Simulation summary

formula  space group  system  experiment  method  remark  result
Al2 As5 B1 Ga1 In1  Cm  -  -  r2SCAN  -  electron effective mass m* 0.34 m0
TbTmGeI2  P3m1  -  -  r2SCAN+rVV10  -  ab-plane hole mass 0.61 m0; m$_{h}$* (∥ c) 8.8 m0
Be1 Cd4 S2 Te3  Cm  -  -  PET-OMat-S (machine-learned potential)  -  cell volume per atom 29.3 Å3/atom
Mg1 V1 Zn6  P4/mmm  -  -  r2SCAN  -  average Bader volume per Mg atom 5.7 Å^3; average Bader volume per V atom 12.2 Å^3; average Bader volume per Zn atom 16.8 Å^3
C17H15NO4S  P-1  -  -  r2SCAN+rVV10  -  E_above_hull 228 meV atom⁻¹; energy of cohesion 5.07 eV per atom; theoretical density 1.56 g cm⁻³
F6 In1 Tl1  R$\bar{3}$  -  -  PBEsol  doubtful  hole effective mass m$_{h}$* harmonically averaged over directions 2.251 m0
P63/mmc Ti2GaN(0001) on P41212 SiO2(001)  -  -  -  r2SCAN+rVV10 with HSE06 band edges  this method failed a lab check: a barrier's change between two metals on one substrate  n-type SBH 2.69 eV; p-type SBH 4.86 eV
Ag1 In1  P6/mmm  -  -  SCAN  -  cell volume per atom 22.4 Å3/atom
Pt1 Ru3 Si4 Zr2  P$\bar{4}$m2  -  -  PET-OMat-S (machine-learned potential)  without LO-TO splitting  highest-frequency Γ mode without LO–TO splitting 477 cm^-1
MgTlF3  Pm-3m  at 4 GPa  -  PBEsol  -  total (electronic + ionic) dielectric constant 14.2
Fe2 Ni1 Ta1  P4/mmm  -  -  r2SCAN+SOC  -  MAE density 4.47 MJ/m³; magnetocrystalline anisotropy field μ₀H_A 17 T; hardness parameter κ 3.53; theoretical maximum energy product 90 kJ/m³; spin magnetization 0.67 T
Ni2 O4 Sr1  P2$_{1}$/m  double counting: following, kelvin: 600  -  PBEsol+DMFT at 600 K, paramagnetic  -  DMFT band gap in the paramagnetic phase 0.0 eV; max. long-lived local moment m$_{z}$ (DMFT, PM phase) 1.10 μB; largest single-axis instantaneous local moment from dynamical mean-field theory 1.51 μB
Al5 C3 N1  P6$_{3}$/mmc  carbon interstitial (C$_{i}$)  -  r2SCAN with HSE06 band edges  -  ZPL of the conduction-band-to-defect transition (initial charge state +1) 1.24 eV; lattice relaxation energy for electron capture by the +1 charge state 0.52 eV; avg. phonon energy (e⁻ capture at q = +1) 103 meV; lower-bound Huang-Rhys factor for capture of an electron by the defect with charge +1 5.1; classical NMP barrier (e⁻ capture, initial charge state +1) 0.25 eV; free-to-bound emission peak (radiative electron capture, initial q = +1) 0.72 eV
Ag1 Mg2 Pt2 Sc5  P4/mbm  -  -  r2SCAN  -  DOS at E$_{F}$ 0.59 per eV per atom
C2 La1  C2/c  -  -  r2SCAN  -  average Bader volume per La atom 20.9 Å^3; average Bader volume per C atom 15.5 Å^3
F4 H2 Mg3 O2  Pnnm  -  -  HSE06  -  calculated smallest direct gap 7.86 eV; calculated band gap including spin-orbit coupling 7.86 eV
Fe2 Mg3 Ni3 O9  P31m  -  -  r2SCAN+U  -  shear modulus of elasticity 104 GPa; tensile modulus 260 GPa
O4 Pb2 Re1  Pbam  -  -  r2SCAN  -  maximum local moment m$_{max}$ 0.76 μB; saturation magnetic polarisation J$_{s}$ 0.00 T; energy gain of the FM state over the most stable alternative spin configuration -124 meV per magnetic atom
Cu1 Mo3  Pm$\bar{3}$n  -  -  AM05  -  formation energy from the elements 0.14 eV per atom
amorphous Sn$_{0.76}$Zn$_{0.14}$In$_{0.1}$O$_{1.81}$  -  -  -  r2SCAN+rVV10  a learned potential made the glass; this method failed its lab check; its conductivities tend to be low  k$_{AF}$ (T = 300 K) 0.838 W/mK; thermal diffusivity coefficient at 300 K 0.331 mm²/s
In2 S1 Te2  Imm2  -  -  strained cells' levels (r2SCAN, without spin-orbit coupling)  -  deformation potential Ξ of the conduction band 2.5 eV
Tm2Pd2Pb  P4/mbm  -  -  r2SCAN  -  a-axis resistivity at 300 K 32 μΩ cm; resistivity ρ$_{c}$ at T = 300 K 17 μΩ cm
K3 Sb1 Te6 Y2  C2/m  121Sb Mössbauer spectrum  -  r2SCAN+rVV10  -  Sb isomer shift relative to InSb -7.17 mm/s; antimony nuclear quadrupole coupling e²Qq 1.36 mm/s; antimony electric field gradient (V$_{zz}$) -3.10 ×10²¹ V/m²; asymmetry parameter η of the Sb EFG tensor 0.01
CrVMo2O6  R3  at 600 K  -  r2SCAN+U  -  intragranular κ$_{lat}$ along the a axis (grain size 100 nm) 7.0 W/mK; κ$_{L}$ ∥ b (within one 100 nm grain) 7.0 W/mK; κ$_{L}$ ∥ c (within one 100 nm grain) 8.1 W/mK
Nb1 S1 Se5 Sn2  P3m1  -  -  rev-vdW-DF2  -  cell volume per atom 24.1 Å3/atom
Sr4LaMn5O15  C2/m  -  -  r2SCAN+U  -  bulk modulus 182 GPa
rock-salt NbC(110) surface  -  outermost layer a half-occupied layer of NbC, subsurface NbC  -  r2SCAN  -  half the trace of the surface stress tensor (tensile positive) 2.0 N/m
α-LiUO$_{2}$(PO$_{4}$)  P$\bar{1}$  -  -  r2SCAN  -  E_above_hull 5 meV atom⁻¹; energy of cohesion 5.91 eV per atom; theoretical density 5.22 g cm⁻³; DFT+SOC formation energy -2.866 eV per atom
O2 Si1  I$\bar{4}$3m  -  O2 Si1 (quartz, P3121): band gap 9.0 eV (approximate)  GW (G0W0@r2SCAN)  -  calculated bandgap energy 9.85 eV
Cd1 S2 Sn1  Pmmm  -  -  rVV10  -  electronic DOS in a window of about ±0.2 eV centered on the Fermi energy 0.177 states/eV per atom; average electron speed at the Fermi level 7.094 10⁵ m/s
Pt1 Ru1 Sc2  Fm$\bar{3}$m  -  -  r2SCAN  -  cell volume per atom 16.8 Å3/atom
Mn2 Ta1 Zr1  P4/mmm  -  -  r2SCAN  -  net magnetization 0.14 Bohr magnetons per atom